{"compound": "bixbyite In₂O₃", "space_group": "Ia3̄", "system": "V_{In}-mediated B_{In} diffusion, charge state -3", "method": "hybrid DFT (HSE06)", "3D migration energy barrier Em [eV]": 2.22, "highest TS energy among impurity hops [eV]": 2.16}
{"compound": "zinc blende GaAs", "space_group": "F4̄3m", "system": "V_{As}-mediated P_{As} diffusion, charge state +1", "method": "DFT (r2SCAN)", "3D migration energy barrier Em [eV]": 2.58, "highest TS energy among impurity hops [eV]": 2.58}
{"compound": "orthorhombic YF₃", "space_group": "Pnma", "system": "interstitial sulfur (Sᵢ) diffusion, charge state -2", "method": "hybrid DFT (HSE06)", "migration energy for two-dimensional diffusion in the (1 0 0) plane [eV]": 1.02}
{"compound": "corundum Al₂O₃", "system": "interstitial gallium (Gaᵢ) diffusion, charge state +3", "method": "hybrid DFT (HSE06)", "remark": "this method missed its lab check", "energy barrier for migration in three dimensions [eV]": 2.67}
{"compound": "rutile GeO₂", "system": "oxygen diffusion via vacancies, charge state +2", "method": "RPA+ on HSE06's orbitals", "remark": "not checked against measurements", "single-hop energy barrier at the third-shortest hop distance of 2.87 Å [eV]": 2.90}
{"compound": "bixbyite Y₂O₃", "space_group": "Ia3̄", "system": "interstitial sulfur (Sᵢ) diffusion, charge state +2", "method": "hybrid DFT (HSE06)", "3D migration energy barrier Em [eV]": 1.28}
{"compound": "zinc blende ZnTe", "space_group": "F4̄3m", "system": "V_{Te}-mediated Se_{Te} diffusion, charge state +2", "method": "hybrid DFT (HSE06)", "3D migration energy barrier Em [eV]": 1.71, "highest TS energy among impurity hops [eV]": 1.71}
{"compound": "wurtzite ZnO", "space_group": "P6₃mc", "system": "interstitial beryllium (Beᵢ) diffusion, charge state +2", "method": "hybrid DFT (HSE06)", "migration energy for two-dimensional diffusion in the (0 0 1) plane [eV]": 0.77}